Simulation summary

K2HfO3 (C2/m, monoclinic) by r²SCAN → total spin moment per formula unit 0.00 μB
Zn6MnO8 (Fm-3m, cubic) by r²SCAN (remark: another spin order may be lower) → total spin moment 3.0 μB per formula unit
Ti2TaSb (P4_2/mmc, tetragonal) by r²SCAN (remark: the magnetic order is undecided) → net magnetic moment per formula unit 1.66 μB
NbSeOF7 (P1) by r2SCAN+D4 → total spin moment per formula unit 0.00 μB
NdCo2P2 (I4/mmm) by HSE06 → net magnetic moment 4.83 μB/formula unit
Li3AuO3 (C2/m) by HSE06 → total spin moment per formula unit 0.00 μB
Cu12Sb4S13 tetrahedrite by RPBE → net moment per formula unit 1.73 μB
LiSbS2 (C2/c, monoclinic) by r2SCAN+rVV10 → net moment 0.00 μB/formula unit
ZnRh2SiS6 (P42/nmc) by r2SCAN+rVV10 → total spin moment 0.00 μB/formula unit
Ca3La3Os2O12 (P1, triclinic) by r²SCAN → magnetic moment per formula unit 0.00 μB
GaAl2P3 (Cc, monoclinic) by B3LYP → net magnetic moment 0.00 μB/formula unit
PaPt2In (Amm2) by r²SCAN → total spin moment 0.00 μB/formula unit
BaSc2FeO6 (R-3, rhombohedral) by r²SCAN (remark: another spin order may be lower) → total magnetic moment 2.0 μB per formula unit
Mo2S3 (P2_1/m, monoclinic) by r2SCAN+rVV10 (remark: the magnetic order is undecided) → total magnetic moment 0.17 μB/formula unit
Hf4Ru5In (P4/mmm, tetragonal) by r²SCAN → net moment 0.00 μB per formula unit
Cu4Te3S (Pmn2_1, orthorhombic) by r2SCAN+rVV10 → net magnetic moment 0.00 μB per formula unit